{"compound": "TaNb3Se3S3", "space_group": "Pm", "method": "PBEsol", "volume of the unit cell (10 atoms) [Å³]": 184.3}
{"compound": "Mg2Ge2AsP3", "space_group": "C2", "method": "PBE", "volume of the unit cell [Å³]": 372.9, "number of formula units Z": 2}
{"compound": "Be2Zn2TeSe3", "space_group": "Pm", "method": "PBEsol", "volume of the unit cell [Å³]": 166.2, "number of atoms in the cell": 8}
{"compound": "CuC4H4O4·H2O", "space_group": "Pmn2_1", "method": "r²SCAN+rVV10", "volume of the unit cell (32 atoms) [Å³]": 278.7}
{"compound": "KMgBi", "space_group": "P4/nmm", "method": "LDA", "volume of the unit cell [Å³]": 189.9, "number of formula units Z": 2}
{"compound": "RbYBe2Cl8", "space_group": "R-3", "method": "r²SCAN+rVV10", "volume of the unit cell (hexagonal axes, Z = 3) [Å³]": 870.8}
{"compound": "Ca2Cu3Al", "space_group": "P6_3/mmc", "method": "r²SCAN+D4", "volume of the unit cell (Z = 2) [Å³]": 214.0, "volume per atom [Å³]": 17.83}
{"compound": "Rb4Cu3AuO8", "space_group": "Cm", "method": "MACE-MPA-0 (machine-learned potential)", "volume of the unit cell [Å³]": 669.6, "number of atoms in the cell": 32}
{"compound": "Ba4Ti11O26", "space_group": "P1", "method": "r2SCAN", "volume of the unit cell (41 atoms) [Å³]": 537.9}
{"compound": "fluorite-type strontium dichloride", "method": "r2SCAN", "volume of the unit cell [Å³]": 342.2, "number of atoms in the cell": 12, "volume per atom [Å³]": 28.52}
{"compound": "LiYNi2Ge2", "space_group": "P-3m1", "method": "r2SCAN", "volume of the unit cell [Å³]": 92.76, "number of atoms in the cell": 6, "volume per atom [Å³]": 15.46}
{"compound": "MgBi2O6", "space_group": "C2/m", "method": "AM05", "volume of the unit cell (Z = 2) [Å³]": 255.3}
{"compound": "BaSb2", "space_group": "P2_1/m", "method": "LDA", "volume of the unit cell [Å³]": 199.0, "number of formula units Z": 2}
{"compound": "β-Al2TiO5", "space_group": "Cmcm", "method": "MACE-MPA-0 (machine-learned potential)", "volume of the unit cell [Å³]": 335.6, "number of atoms in the cell": 32}
{"compound": "Zr3Pd12In", "space_group": "P4/mmm", "method": "r2SCAN", "volume of the unit cell [Å³]": 255.7, "number of atoms in the cell": 16}
{"compound": "PrCoAl4", "space_group": "Pmma", "method": "r2SCAN", "volume of the unit cell [Å³]": 212.8, "number of formula units Z": 2}